Computed values

r2SCAN + spin-orbit coupling predicts that KMo3S3 [P6_3/m, #176] (remark: The undoped crystal's own electrons and holes change the coefficient by 10 μV/K or more up to 10²⁰ per cm³ at 300 K, up to 10²⁰ at 600 K and up to 10²⁰ at 900 K, and the second set's often at heavier doping and lower temperature too. Those values, of which some even have their sign reversed, hang on the overlap, and on giving electrons and holes the same relaxation time. r2SCAN can close a real gap. HSE06 gives these bands no gap) has an undoped a-axis Seebeck coefficient at 300 K of 26 μV K⁻¹, an undoped a-axis Seebeck coefficient at 600 K of 7 μV K⁻¹, an undoped a-axis Seebeck coefficient at 900 K of -123 μV K⁻¹, an undoped thermopower at 300 K with ∇T along c of 0 μV K⁻¹, an undoped thermopower at 600 K with ∇T along c of -2 μV K⁻¹ and an undoped thermopower at 900 K with ∇T along c of -3 μV K⁻¹.